Simulation summary

anti-K2NiF4-type Ca₄Sb₂O was studied in r2SCAN+rVV10, where its electron effective mass equals 0.26 mₑ.

Within DFT (PBEsol), Pb₃SnS₄ in P4/mmm, #123 is found to have a lowest optical phonon frequency at Γ (imaginary shown as negative) of -56.54 cm⁻¹.

Within r2SCAN meta-GGA, Cu₂ZnSiTe₂S₂ in Fmm2, #42 is found to have a lattice thermal conductivity along the a axis at 300 K from the Boltzmann transport equation with r2SCAN of 5.24 W m⁻¹ K⁻¹, a lattice thermal conductivity along the b axis at 300 K (BTE, r2SCAN) of 5.58 W m⁻¹ K⁻¹, a c-axis lattice thermal conductivity at 300 K from the Boltzmann transport equation with r2SCAN of 4.31 W m⁻¹ K⁻¹, a mean free path above which phonons carry half of the heat at 300 K (Boltzmann transport, r²SCAN) of 88.8 nm, a r2SCAN-BTE orientationally averaged lattice thermal conductivity at 300 K in the isotopically pure limit of 5.13 W m⁻¹ K⁻¹ and a proportion of heat-carrying phonon scattering due to four-phonon interactions in an r2SCAN BTE calculation at 300 K of 14.8 %.

Cs3FeI4BrF in Pc was studied in r2SCAN+U, where its volume equals 43.1 A^3/atom.

Within r2SCAN meta-GGA, epsilon-Cu3Sn in Cmcm is found to have a vibrational contribution to the free energy at 50 K of 24 meV per atom, a vibrational contribution to the free energy at 100 K of 19 meV per atom, a vibrational contribution to the free energy at 200 K of -4 meV per atom, a vibrational contribution to the free energy at 298 K of -39 meV per atom, a vibrational contribution to the free energy at 600 K of -188 meV per atom and a vibrational contribution to the free energy at 1000 K of -447 meV per atom.

K₃O in R3̄c, #167 was studied in r2SCAN meta-GGA, where its volume equals 48.3 A^3/atom.

Within r2SCAN meta-GGA, Sc₄PdCu₃ in P4/mmm, #123 is found to have a L* value of 69, an a* of 6, a b* coordinate in CIELAB colour space of 17 and a chroma in the CIE L*a*b* colour space of 18.

SnGeHfO₆ in P312, #149 was studied in DFT (PBEsol), where its lowest optical phonon frequency at Γ (imaginary shown as negative) equals 73.45 cm⁻¹, its one-third of the trace of the high-frequency dielectric tensor equals 4.909 and its static refractive index n(0) averaged over directions equals 2.216.

InTaO₄ in C2/m, #12 was studied in r2SCAN meta-GGA, where its highest infrared-active longitudinal optical mode frequency equals 996 cm⁻¹.

Arsenic-site molybdenum in SrAs₂O₆ in P3̄1m, #162 was studied in DD-RSH-CAM, where its (+/0) charge transition level above the VBM equals 3.60 eV and its (+/0) charge transition level below the CBM equals 4.01 eV.

GeNb₃S₆ in P6₃/mcm, #193 was studied in r2SCAN + spin-orbit coupling (remark: The undoped crystal's own electrons and holes change the coefficient by 10 μV/K or more up to 10²¹ per cm³ at 300 K, up to 10²¹ at 600 K and up to 10²¹ at 900 K, and the second set's often at heavier doping and lower temperature too. Those values hang on the overlap, and on giving electrons and holes the same relaxation time. r2SCAN can close a real gap. HSE06 gives these bands no gap), where its undoped electrical conductivity over relaxation time at 300 K equals 110 ×10¹⁸ per Ω m s, its undoped electrical conductivity over relaxation time at 600 K equals 110 ×10¹⁸ per Ω m s and its undoped electrical conductivity over relaxation time at 900 K equals 100 ×10¹⁸ per Ω m s.

Electrons in SrSeO₃ in P2₁/m, #11 was studied in r2SCAN + spin-orbit coupling, where its thermoelectric power at 600 K and a carrier density of 1e+18 cm⁻³ equals -724 uV/K, its thermoelectric power at 600 K and a carrier density of 1e+19 cm⁻³ equals -526 uV/K, its thermoelectric power at 600 K and a carrier density of 1e+20 cm⁻³ equals -330 uV/K and its thermoelectric power at 600 K and a carrier density of 1e+21 cm⁻³ equals -148 uV/K.

Within HSE06 hybrid DFT, AuGaSTe in Cc, #9 is found to have a polycrystalline shear wave velocity of 1.424 km/s and a θ_D^el of 157.0 K.

MgZnO2 in P-4m2 (-1.5% biaxial strain in the (001) plane) was studied in PET-OMat-S (machine-learned potential), where its volume equals 12.2 A^3/atom.

Within vdW-DF-C09, Ti₅CrMn₆ in Immm, #71 (under 2.5 GPa pressure) is found to have a calculated energy band gap of 0.00 eV.

Sr2RuNbO6 in P4/mmm was studied in r2SCAN meta-GGA, where its molecular-field ordering temperature equals 682 K and its paramagnetic Curie–Weiss temperature equals 680 K.

ordered Mg₀.₅Hg₀.₅Te in R3m, #160 was studied in HSE06 hybrid DFT, where its calculated energy band gap equals 0.98 eV.

Within r2SCAN meta-GGA, fcc NbH₂ is found to have an absorption cross section per unit volume of a small sphere in water from 400 to 700 nm of 16 μm²/μm³ and an absorption cross section per unit volume of a small sphere in water from 700 to 1350 nm of 7.0 μm²/μm³.

CsMnBr2Cl in P4/mmm was studied in r2SCAN+U+rVV10, where its ΔE_hull equals 23 meV per atom and its density equals 4.31 g/cc.

Within optPBE-vdW, MgTaOs₂ in P4/mmm, #123 is found to have a volume of 15.9 A^3/atom.

Within r2SCAN+U, RbBa₂VF₈ in P2/m, #10 is found to have an electron effective mass of 15.00 mₑ.

TcP₃ in Pnma, #62 was studied in r2SCAN + spin-orbit coupling (remark: The undoped crystal's own electrons and holes change the coefficient by 10 μV/K or more up to 10¹⁹ per cm³ at 600 K and up to 10²⁰ at 900 K, and the second set's often at heavier doping and lower temperature too. Those values, of which some even have their sign reversed, hang on the gap, and on giving electrons and holes the same relaxation time. r2SCAN usually makes a gap too narrow. HSE06 gives these bands a gap of 0.90 eV), where its σ_a/τ (undoped, 300 K) equals 0.00036 ×10¹⁸ per Ω m s, its σ_a/τ (undoped, 600 K) equals 0.094 ×10¹⁸ per Ω m s, its σ_a/τ (undoped, 900 K) equals 0.68 ×10¹⁸ per Ω m s, its intrinsic σ/τ along b at 300 K equals 0.00020 ×10¹⁸ per Ω m s, its intrinsic σ/τ along b at 600 K equals 0.092 ×10¹⁸ per Ω m s and its intrinsic σ/τ along b at 900 K equals 1.0 ×10¹⁸ per Ω m s.

Within HSE06 hybrid DFT, CrCu₃ in Pm3̄m, #221 (remark: not the ground state) is found to have a lowest optical phonon frequency at Γ (imaginary shown as negative) of 145.8 cm⁻¹.

Ba2Ge in Pnma was studied in r2SCAN + spin-orbit coupling (remark: The undoped crystal's own electrons and holes change the coefficient by 10 μV/K or more up to 10¹⁸ per cm³ at 300 K, up to 10¹⁹ at 600 K and up to 10²⁰ at 900 K, and the second set's often at heavier doping and lower temperature too. Those values, of which some even have their sign reversed, hang on the gap, and on giving electrons and holes the same relaxation time. r2SCAN usually makes a gap too narrow. HSE06 gives these bands a gap of 0.33 eV), where its Seebeck coefficient α at 300 K without doping equals -46 uV/K and its Seebeck coefficient α at 600 K without doping equals -21 uV/K.

Sc₄AlGeN₂ in P6̄m2, #187 was studied in r2SCAN meta-GGA, where its ρλ product along the least favorable axis equals 92.6 ×10⁻¹⁶ Ω m².

KMo₂(P₂O₇)₂ in P1̄, #2 was studied in r2SCAN+U shifted to the HSE06 gap, where its refractive index for 589 nm light polarised at an angle of 38° to the b-axis equals 1.71, its n (λ = 589 nm, E at 24° to a) equals 1.75 and its principal index of refraction at λ = 589 nm with vibration direction 25° from c equals 1.78.

BiAsSe₃ in P2₁/m, #11 was studied in r2SCAN + spin-orbit coupling (remark: The undoped crystal's own electrons and holes change the coefficient by 10 μV/K or more up to 10¹⁹ per cm³ at 600 K and up to 10²⁰ at 900 K, and the second set's often at heavier doping and lower temperature too. Those values hang on the gap, and on giving electrons and holes the same relaxation time. r2SCAN usually makes a gap too narrow. HSE06 gives these bands a gap of 0.67 eV), where its Seebeck coefficient α without doping (third most conductive axis, T = 300 K) equals -136 uV/K, its Seebeck coefficient α without doping (third most conductive axis, T = 600 K) equals 65 uV/K and its Seebeck coefficient α without doping (third most conductive axis, T = 900 K) equals 60 uV/K.

K₂TeCl₄ in I4/mmm, #139 was studied in r2SCAN+rVV10, where its n-type DOS effective mass equals 2.8 mₑ, its N_c at 300 K equals 1.2e+20 cm^-3, its energy of the next conduction band above the lowest one equals 0.51 eV, its effective mass of a hole (m*_h) equals 3.0 mₑ, its m_h* (DOS) equals 2.8 mₑ and its effective density of states at the valence band edge at 300 K equals 1.2e+20 cm^-3.

Within r2SCAN with HSE06 band edges, oxygen-site chlorine in X2-Y₂SiO₅ in C2/c, #15 (site (0.09, 0.5, 0.14), multiplicity 8, Wyckoff letter f) is found to have a full width at half maximum of the emission band at 300 K for hole capture at charge -1 of 0.80 eV.

Within r2SCAN+D3(BJ), C₁₂H₁₄Cl₄N₄O₂Pt in P1̄, #2 (under 3 GPa pressure) (remark: doubtful) is found to have a directionally averaged hole effective mass (harmonic mean) of 4.109 mₑ.

Y3LuTe2SeS in Pm was studied in r2SCAN meta-GGA, where its DOS near E_F (about ±0.2 eV) equals 0.321 states/eV per atom.

MoO₃·H₂O in P1̄, #2 was studied in r2SCAN+rVV10, where its ΔE_hull equals 23 meV per atom, its atomization energy per atom equals 4.79 eV/atom and its density equals 3.55 g/cc. Experiment gives MoO3·H2O (P-1) a density of 3.4 g/cm³ (triclinic).